Crystal & Space group & System & Method & Result & lab value \\
\hline
HfMoSi & P3m1 & - & PBEsol & lattice constant a 3.291 Å; lattice constant c 5.538 Å; density 9.668 g/cm³; mean distance to the nearest neighbour 2.527 Å & - \\
fcc Hf & - & - & PBEsol & lattice constant a 4.410 Å; density 13.82 g/cm³; mean distance to the nearest neighbour 3.118 Å; mean distance from Hf to its 12 nearest neighbours 3.118 Å & Hf (hcp, P63/mmc): density 13.31 g/cm³ \\
WMoSi4 & C2/m, monoclinic & - & PBE & lattice constant a 8.512 Å; lattice constant b 3.226 Å; lattice constant c 6.451 Å; density 7.943 g/cm³; mean distance to the nearest neighbour 2.611 Å; β of the conventional cell 112.3 ° & - \\
wurtzite AlN & - & +4.5% biaxial strain in the (0001) plane & PBEsol & lattice constant a 3.255 Å; lattice constant c 4.828 Å; density 3.073 g/cm³; mean distance to the nearest neighbour 1.915 Å; shortest distance from Al to its first shell of neighbours 1.915 Å; longest distance from Al to its first shell of neighbours 1.944 Å & unstrained AlN (2H, P63mc): density 3.26 g/cm³; unstrained AlN (P63mc): a = 3.112, c = 4.982 Å (300 K) \\